Calculated properties

Ge2VI6 (space group C2/m); DFT-HSE06; calculated E_gap 2.56 eV
ordered ScIn0.8Ga0.2 (space group P4/mmm), neutral point defect In(Ga), 40-atom cell; BEEF-vdW; electronic DOS in a window of about ±0.4 eV centered on the Fermi energy 0.871 states/eV per atom
Ca2 Pd1 Zn5 (space group Cmcm); DFT-r2SCAN; average Bader volume of Ca 14.2 Å³; average Bader volume of Pd 30.1 Å³; average Bader volume of Zn 19.1 Å³
ordered In0.75Ga0.25N (space group P63mc); DFT-r2SCAN; net magnetic moment μ 0.00 μB per atom
La8AuSn2 (space group C2/m); DFT-r2SCAN; electronic DOS at the Fermi energy 1.01 per eV per atom
calcium metaniobate (space group C2/m), +1% biaxial strain in the (001) plane, other dimensions held; DFT-r2SCAN; total (electronic + ionic) dielectric constant 16.0; vs observed: unstrained CaNb2O6 (Pbcn): static permittivity 22.8 (298 K, component 11, at 5-500 kHz)
RbBeAs (space group P-6m2); PET-OMAD-S (machine-learned potential); bulk modulus K 40 GPa
S5 Th2 (space group Pbcn), point defect V(Th); r2SCAN with HSE06 band edges (remark: further charges may be stable); E(+2/0) - E_VBM 0.24 eV; E_CBM - E(+2/0) 2.50 eV; acceptor ionization energy (0/−1) 0.87 eV; E_CBM - E(0/−1) 1.86 eV; E(−1/−4) - E_VBM 0.88 eV; E_CBM - E(−1/−4) 1.86 eV
barium digermanide (space group P6/mmm); MACE-MPA-0 (machine-learned potential); bulk modulus K 43 GPa
Al1 Cs1 P2 S5 Se2 (space group C2); r2SCAN+rVV10; electron mass in a direction 16° away from the perpendicular to the b–c plane 0.63 m₀; electron effective mass along [010] 1.7 m₀; electron effective mass at 16° from the c axis 3.0 m₀
B1 Be2 F2 O3 Tl1 (space group R32); DFT-r2SCAN; average Bader volume of Tl 30.1 Å³; average Bader volume of Be 1.3 Å³; average Bader volume of B 1.7 Å³; average Bader volume of O 14.9 Å³; average Bader volume of F 16.0 Å³
Co2 In2 O7 (space group I41/amd); DFT-HSE06; optical dielectric constant 8.14; optical index n 2.85; n_max − n_min 0.066; reflectivity below the band gap 0.231; electronic polarizability α_e 18.8 Å³ per formula unit
H2 La1 O2 Y1 (space group P-4m2), 1 + 1 superlattice; SG4; bulk modulus K 121 GPa
film of SiO2(10-10) [P3221] on NiSi2(110) [Fm-3m]; r2SCAN+rVV10 (remark: this method missed its lab check); out-of-plane ε_∞ of the film 2.43
Ga1 Pt1 Ti1 (space group P63/mmc); DFT-r2SCAN; shear modulus μ 60 GPa; Young modulus 160 GPa
C10H22MgN4O16P4 (space group P-1); r2SCAN+rVV10; number of electrons in occupied 3p states per P atom 1.4; band center ε_3p − E_VBM of occupied P states -5.70 eV; number of electrons in occupied 2p states per O atom 5.0; band center ε_2p − E_VBM of occupied O states -3.35 eV
La3 Pt1 (space group Pnma); DFT-r2SCAN; net magnetic moment μ 0.00 μB per atom
H2 I2 S1 (space group P21/c); r2SCAN+rVV10; average QTAIM charge of H 0.07 e; average QTAIM charge of S 0.05 e; average QTAIM charge of I -0.09 e
Ag1 Mn1 Se4 Zn2 (space group I-42m); DFT-r2SCAN; number of electrons in occupied 4d states per Ag atom 9.8; occupied Ag 4d band center relative to the Fermi level -3.52 eV; number of electrons in occupied 3d states per Zn atom 10; occupied Zn 3d band center relative to the Fermi level -6.69 eV; number of electrons in occupied 3d states per Mn atom 5.3; occupied Mn 3d band center relative to the Fermi level -2.95 eV
C5 Ca2 Ni3 Sr2 (space group C2/m); DFT-r2SCAN; Sr-site V_zz -10.8 ×10²¹ V/m²; electric field gradient asymmetry η at the strontium nucleus 0.36; magnitude of the Sr quadrupole coupling constant 79.5 MHz; position of the highest-frequency peak in the strontium NQR spectrum 13.1 MHz; Ca-site V_zz 2.90 ×10²¹ V/m²; electric field gradient asymmetry η at the calcium nucleus 0.36
Ag1 In3 Sb2 Te2 (space group P-4m2), (001) surface plane; DFT-r2SCAN; specific surface energy 0.19 J m⁻²
Se2 Sn1 Sr1 (space group Cm); r2SCAN and r2SCAN+rVV10 (remark: has imaginary modes); optical dielectric constant 12.0; optical index n 3.47; n_max − n_min 0.730; reflectivity below the band gap 0.305; electronic polarizability α_e 22.1 Å³ per formula unit; highest polar LO phonon frequency 189 cm⁻¹
Be2 Mg1 S3 (space group P-4m2); DFT-HSE06; calculated minimum direct band gap 4.06 eV; ρ_calc 2.28 g/cm^3; energy relative to the most stable decomposition products 74 meV atom⁻¹
N4 Ti5 (space group I4/m); DFT-r2SCAN (remark: the magnetic order is undecided); maximum local moment m_max 0.15 Bohr magnetons; saturation magnetization 0.00 T; modulus of the electron spin polarization P(E_F) 0.00 %; energy change from FM to the most stable non-FM ordering -3 meV per magnetic atom
Cu2ZnTiS4 (space group I-42m); r2SCAN with spin–orbit coupling (remark: The undoped crystal's own electrons and holes change the coefficient by 10 μV/K or more up to 10¹⁸ per cm³ at 600 K and up to 10¹⁹ at 900 K, and the second set's often at heavier doping and lower temperature too. Those values, of which some even have their sign reversed, hang on the gap, and on giving electrons and holes the same relaxation time. r2SCAN usually makes a gap too narrow. HSE06 gives these bands a gap of 1.64 eV); S (undoped, 600 K) -198 μV K⁻¹; S (undoped, 900 K) -147 μV K⁻¹
Ba3Ag2Si2Te8 (space group I-42d), (103) surface; r2SCAN+rVV10; specific surface energy 0.50 J m⁻²
Au1 Br2 Li1 (space group R-3m); PET-OMat-S (machine-learned potential); cell volume per atom 28.1 Å3/atom
I6 Ru1 Zr1 (space group P31m); rVV10; bulk modulus K 17 GPa
amorphous Al0.52Ti0.35Ta0.13O1.8; r2SCAN+rVV10 (remark: a learned potential made the glass); harmonic vibrational heat capacity per unit mass at 100 K 0.190 J g⁻¹ K⁻¹; harmonic vibrational heat capacity per unit mass at 150 K 0.318 J g⁻¹ K⁻¹; harmonic vibrational heat capacity per unit mass at 200 K 0.425 J g⁻¹ K⁻¹; harmonic vibrational heat capacity per unit mass at 250 K 0.511 J g⁻¹ K⁻¹; harmonic vibrational heat capacity per unit mass at 300 K 0.577 J g⁻¹ K⁻¹; harmonic vibrational heat capacity per unit mass at 400 K 0.665 J g⁻¹ K⁻¹
C18H16N2O6 (space group P-1); r2SCAN+rVV10; effective hole mass 28° away from the [011] direction 1.2 m₀; effective hole mass 4° away from the [01−1] direction 2.8 m₀
Ca3Si2O7 (space group P21/c), electrons; HSE06 with spin–orbit coupling; S at carrier concentration 1e+18 cm⁻³ and T = 300 K -409 μV K⁻¹; S at carrier concentration 1e+19 cm⁻³ and T = 300 K -218 μV K⁻¹; S at carrier concentration 1e+20 cm⁻³ and T = 300 K -70 μV K⁻¹
C15H8ClNO2 (space group P-1); r2SCAN+rVV10; C45 -4.0 GPa; C46 3.9 GPa; C56 -7.2 GPa